First-principles data

Q: What does r²SCAN+SOC give for Si at the Al position (site 2 of 2) in Zr$_{8}$Al$_{4}$CN$_{3}$ (space group P-3m1) (substituted fraction x = 1/12) (remark: doubtful: it includes the strain energy of another functional's geometry)?
A: The substitution energy is -0.1 eV.

Q: What does PET-OMat-S (machine-learned potential) give for Ag at the Cu position in Cu$_{2}$B$_{2}$SSe$_{3}$ (space group C2) (substituted fraction x = 1/8)?
A: The substitution energy is 0.6 eV.

Task: estimate the r²SCAN+SOC result for Mg at the Ca position in BaCaAg$_{2}$Zn$_{2}$ (space group C2/m) (substituted fraction x = 1/4) (remark: doubtful: it includes the strain energy of another functional's geometry).
Answer: substitution energy 0.4 eV

Q: What does r²SCAN+rVV10 give for Al at the S position in beta-gallium monosulfide (space group P6$_{3}$/mmc) (substituted fraction x = 1/16)?
A: The substitution energy is 4.3 eV.

Task: estimate the rev-vdW-DF2 result for Ge substituting for Ni in O1-NiO2 (space group P-3m1) (1 in 9).
Answer: substitution energy -2.4 eV

Task: estimate the DFT-r2SCAN result for Hf at the Pu position in plutonium(III) hydride (space group P6$_{3}$/mmc) (substituted fraction x = 1/6).
Answer: substitution energy 1.0 eV

Q: What does PBEsol+D3 give for S at the Cl position in AgBi$_{2}$Se$_{3}$Cl (space group P2$_{1}$/m) (substituted fraction x = 1/4) (remark: doubtful: it includes the strain energy of another functional's geometry)?
A: The substitution energy is 1.8 eV.

Q: What does DFT-PBEsol give for W substituting for Ti in TiIrSi (space group P31m) (1 in 9)?
A: The substitution energy is 1.9 eV.

Q: What does PET-OMat-S (machine-learned potential) give for Se substituting for Te (next to 4 Hg) in MgCd2Hg2Te5 (space group F222) (1 in 15)?
A: The substitution energy is 0.0 eV.

Q: What does r²SCAN+rVV10 give for Pb substituting for Al in RuFeAl2 (space group Fm-3m) (1 in 16) (remark: doubtful: it includes the strain energy of another functional's geometry)?
A: The substitution energy is 2.3 eV.

Q: What does DFT-r2SCAN give for Ca at the Ba position in LiBa$_{2}$RuO$_{6}$ (space group Fm-3m) (substituted fraction x = 1/8)?
A: The substitution energy is 0.8 eV.

Q: What does DFT (LDA) give for P at the Ge position (site 2 of 9) in Ge$_{9}$Si$_{5}$ (space group Cm) (substituted fraction x = 1/27) (remark: doubtful: it includes the strain energy of another functional's geometry)?
A: The substitution energy is 0.5 eV.

Task: estimate the DFT-PBEsol result for Hg at the In position in LiZrPdIn (space group F-43m) (substituted fraction x = 1/8).
Answer: substitution energy 0.9 eV

Task: estimate the PET-OMat-S (machine-learned potential) result for Nb at the Zr position in Rb$_{2}$ZrCl$_{2}$I$_{4}$ (space group C2/m) (substituted fraction x = 1/4).
Answer: substitution energy 2.8 eV